At the r2SCAN level, Ge3Se4O2 (space group P1) (-1.2% biaxial strain in the (010) plane) shows a lowest optical phonon at the zone centre (negative if imaginary) of 44.65 cm⁻¹, a mean electronic relative permittivity of 6.443 and a long-wavelength refractive index (mean over directions) of 2.538.
At the PET-OMat-S (machine-learned potential) level, Au₂CuTa₄ (space group Cmmm) (cell parameters taken from Ta₄CuNi₂) shows a lowest optical phonon at the zone centre (negative if imaginary) of 74.69 cm⁻¹.
According to LDA, AsB₄PSb₂ (space group Pmm2) has a lowest optical phonon at the zone centre (negative if imaginary) of 114.9 cm⁻¹.
At the Stillinger-Weber (force field) level, ordered HgS₀.₅Se₀.₅ (space group P3m1) shows a lowest optical phonon at the zone centre (negative if imaginary) of 49.95 cm⁻¹.
At the SevenNet-0 (machine-learned potential) level, Ba₂O₃Sr (space group Immm) shows a lowest optical phonon at the zone centre (negative if imaginary) of 70.28 cm⁻¹.
At the PET-MAD-S 1.6 (machine-learned potential) level, F₄H₂KTl (space group I422) shows a lowest optical phonon at the zone centre (negative if imaginary) of 57.77 cm⁻¹.
At the PET-MAD-S 1.6 (machine-learned potential) level, GaIn₄P₄Sb (space group Imm2) (under 4.5 GPa pressure) shows a lowest optical phonon at the zone centre (negative if imaginary) of 30.05 cm⁻¹.
According to PBEsol, B₂CRh₂Y (space group I4/mmm) (under 10 GPa pressure) has a lowest optical phonon at the zone centre (negative if imaginary) of 114.9 cm⁻¹.
At the EAM (force field) level, Ag3Ni (space group P4/mmm) shows a lowest optical phonon at the zone centre (negative if imaginary) of 84.51 cm⁻¹.
According to HSE06+D3(BJ), WNbS2Se2 (space group P-6m2) (on the lattice of WVS2Se2) has a lowest optical phonon at the zone centre (negative if imaginary) of 35.85 cm⁻¹.
According to r2SCAN, Au₂BaPbTe₄ (space group I222) has a lowest optical phonon at the zone centre (negative if imaginary) of 19.16 cm⁻¹.
According to LDA, CuNiPb₂ (space group P3̄m1) has a lowest optical phonon at the zone centre (negative if imaginary) of 91.82 cm⁻¹.
At the PBEsol level, SbSeSn (space group Pmn2₁) shows a lowest optical phonon at the zone centre (negative if imaginary) of 17.38 cm⁻¹.
According to optB88-vdW, AsBrMgSr (space group P4/nmm) has a lowest optical phonon at the zone centre (negative if imaginary) of 43.44 cm⁻¹.
At the r2SCAN level, Cd₂O₃Zn (space group Cc) (under 2.5 GPa pressure) shows a lowest optical phonon at the zone centre (negative if imaginary) of 45.68 cm⁻¹.
According to r2SCAN, GaInN₄Y₂ (space group Amm2) has a lowest optical phonon at the zone centre (negative if imaginary) of 68.29 cm⁻¹.
According to SevenNet-l3i5+D3(BJ) (machine-learned potential), BrHILa (space group R3m) (under 2 GPa pressure) has a lowest optical phonon at the zone centre (negative if imaginary) of 75.80 cm⁻¹.
According to vdW-DF-cx, Se₃SnSr₂ (space group P3̄m1) has a lowest optical phonon at the zone centre (negative if imaginary) of 52.18 cm⁻¹.
According to r2SCAN, CdLa₂O₆V (space group R3̄) (cell parameters taken from MgLa₂VO₆) has a lowest optical phonon at the zone centre (negative if imaginary) of -49.50 cm⁻¹.
At the HSE06 level, AlAs₂In₅P₄ (space group P3m1) (+0.8% biaxial strain parallel to (0001)) shows a lowest optical phonon at the zone centre (negative if imaginary) of 34.22 cm⁻¹.
According to r2SCAN, Zr5In (space group Cmmm) has a lowest optical phonon at the zone centre (negative if imaginary) of 105.1 cm⁻¹.
According to optB88-vdW, hcp iridium has a lowest optical phonon at the zone centre (negative if imaginary) of 106.5 cm⁻¹.
At the PET-OMat-S (machine-learned potential) level, CaSiSr (space group P4₂/mmc) shows a lowest optical phonon at the zone centre (negative if imaginary) of 54.99 cm⁻¹.
At the PET-MAD-S 1.6+D3(BJ) (machine-learned potential) level, KNaRbSb (space group P3̄m1) shows a lowest optical phonon at the zone centre (negative if imaginary) of 40.50 cm⁻¹.
According to r2SCAN+rVV10, Hf₂S₃Se₃V (space group R3) has a lowest optical phonon at the zone centre (negative if imaginary) of 62.08 cm⁻¹.
According to PET-MAD-S 1.6 (machine-learned potential), AgIn₂PSe₂ (space group I4̄m2) (+0.5% biaxial strain parallel to (001)) has a lowest optical phonon at the zone centre (negative if imaginary) of 31.72 cm⁻¹.
According to PBEsol, LaPdAs2 (space group R-3m) has a lowest optical phonon at the zone centre (negative if imaginary) of 110.8 cm⁻¹.
At the PBEsol level, Rb2Pt3S4 (space group Fmmm) (-3% biaxial strain in the (001) plane) shows a lowest optical phonon at the zone centre (negative if imaginary) of 58.85 cm⁻¹, a mean electronic relative permittivity of 6.461 and a long-wavelength refractive index (mean over directions) of 2.542.
At the PBEsol level, Se₃Sr₂ (space group I4₁md) (under 4 GPa pressure) shows a lowest optical phonon at the zone centre (negative if imaginary) of 30.32 cm⁻¹.
According to PBEsol, Al₂O₈PSb (space group Cmmm) has a lowest optical phonon at the zone centre (negative if imaginary) of 166.6 cm⁻¹, a mean electronic relative permittivity of 3.837 and a long-wavelength refractive index (mean over directions) of 1.959.
According to HSE06, CuGa₂SrZn (space group I4̄m2) has a lowest optical phonon at the zone centre (negative if imaginary) of 53.83 cm⁻¹.
At the HISS level, Os₂SnTi (space group Fm3̄m) (cell parameters taken from TiOs₂Ge) shows a lowest optical phonon at the zone centre (negative if imaginary) of 230.6 cm⁻¹.